orthorhombic Bi$_{24}$Nb$_{2}$O$_{41}$ (space group P222, no. 16); DFT (r2SCAN); shear modulus μ 28 GPa; Young modulus 73 GPa